Simulation summary

HSE06 run on hexagonal CdS, Cd 3d5/2 level finished: binding energy from the valence band top = 401.38 eV
HSE06 run on rhombohedral Ni5Ba6O15 in R32, #155, O 1s level finished: binding energy from the valence band top = 526.67 eV
r2SCAN run on In3GaSb4 in P-43m, Ga 2p core level, reference: gallium, in space group 64 finished: binding energy from the valence band top = 1116.81 eV, binding energy shift = 0.41 eV, initial state part of the shift = 0.02 eV, screening part of the shift = 0.38 eV
r2SCAN run on orthorhombic V10BaO15 in Cmce, #64, Ba 3d level, reference: barium, in space group 229 finished: binding energy from the valence band top = 780.66 eV, binding energy shift = 0.16 eV, initial state part of the shift = -1.47 eV, screening part of the shift = 1.62 eV
HSE06 run on hexagonal La2O3 in P-3m1, La 3d5/2 core level finished: binding energy from the valence band top = 826.70 eV
r2SCAN run on tetragonal TiBa2Si2O8 in P4bm, #100, O 1s level, reference: IrO2, in space group 136 finished: binding energy from the valence band top = 528.37 eV, binding energy shift = -1.63 eV, initial state part of the shift = -3.93 eV, screening part of the shift = 2.29 eV
r2SCAN run on orthorhombic Ca3GeO in Pnma, #62, Ca 2p level, reference: calcium, in space group 225 finished: binding energy from the valence band top = 345.90 eV, binding energy shift = -0.30 eV, initial state part of the shift = -1.14 eV, screening part of the shift = 0.84 eV
HSE06 run on cubic Cu3La3Sb4 in I-43d, #220, Cu 2p3/2 level finished: binding energy from the valence band top = 930.83 eV
HSE06 run on cubic SnZr3O8 in P-43m, #215, O 1s level finished: binding energy from the valence band top = 526.32 eV
r2SCAN run on orthorhombic ordered Sn0.25Ge0.75O2 in Immm, #71, Sn 3d level, reference: white tin, in space group 141 finished: binding energy from the valence band top = 484.77 eV, binding energy shift = -0.13 eV, initial state part of the shift = -2.04 eV, screening part of the shift = 1.91 eV
r2SCAN run on ordered Hf0.5Zr0.5O2 in P-1, #2, Zr 3d level, reference: zirconium, in space group 194 finished: binding energy from the valence band top = 179.66 eV, binding energy shift = 0.86 eV, initial state part of the shift = -1.27 eV, screening part of the shift = 2.14 eV
r2SCAN run on higher manganese silicide Mn4Si7, Mn 2p level, reference: ferromagnetic MnP, in space group 62 finished: binding energy from the valence band top = 638.27 eV, binding energy shift = -0.43 eV, initial state part of the shift = -0.66 eV, screening part of the shift = 0.23 eV
HSE06 run on chalcopyrite InGaP2 in I-42d, P 2p3/2 core level finished: binding energy from the valence band top = 127.84 eV
HSE06 run on rhombohedral RhYSr3O6 in R-3c, #167, Rh 3d5/2 level finished: binding energy from the valence band top = 306.40 eV
HSE06 run on BN in F-43m, N 1s core level finished: binding energy from the valence band top = 395.93 eV
HSE06 run on monoclinic WAlO4 in C2/m, #12, Al 2p3/2 level finished: binding energy from the valence band top = 72.28 eV
r2SCAN run on AlPS4 in P-42c, P 2p core level, reference: CoP, in space group 62 finished: binding energy from the valence band top = 131.21 eV, binding energy shift = 1.71 eV, initial state part of the shift = 0.35 eV, screening part of the shift = 1.36 eV
HSE06 run on orthorhombic AlSmO3 in Pnma, #62, O 1s level finished: binding energy from the valence band top = 526.61 eV
HSE06 run on hexagonal Ta4SrO11 in P6_322, #182, Ta 4f7/2 level finished: binding energy from the valence band top = 22.70 eV
r2SCAN run on Sr2Nb2O7 in Cmcm, Nb 3d core level, reference: niobium, in space group 229 finished: binding energy from the valence band top = 204.85 eV, binding energy shift = 2.55 eV, initial state part of the shift = 0.69 eV, screening part of the shift = 1.86 eV
r2SCAN run on Ca2Ta2O7 in Fd-3m, Ta 4f core level, reference: tantalum, in space group 229 finished: binding energy from the valence band top = 24.86 eV, binding energy shift = 3.26 eV, initial state part of the shift = 1.44 eV, screening part of the shift = 1.82 eV
HSE06 run on CuAu-ordered GaAlAs2 in P-4m2, As 3d5/2 core level finished: binding energy from the valence band top = 39.77 eV
r2SCAN run on monoclinic InKO in C2/m, #12, K 2p level, reference: potassium, in space group 229 finished: binding energy from the valence band top = 293.58 eV, binding energy shift = -1.02 eV, initial state part of the shift = -1.62 eV, screening part of the shift = 0.60 eV
HSE06 run on sapphire (Al2O3), O 1s level finished: binding energy from the valence band top = 527.19 eV